Computed values

Crystal & Space group & Case & Theory & Calculated band gap [eV] \\
\hline
glaserite-type Tl₂MoO₄ & - & - & DFT-HSE06 & 4.07 \\
Sr2SnWO6 & P21 & - & DFT-r2SCAN & 2.26 \\
monoclinic ordered PbTe₀.₅Se₀.₂₅S₀.₂₅ & P2/m & - & r²SCAN+rVV10 & 0.76 \\
trigonal Ba₃ZnTaNbO₉ & P3m1 & on the lattice of Sr3ZnTaNbO9 & GW (G0W0 from r²SCAN) & 4.94 \\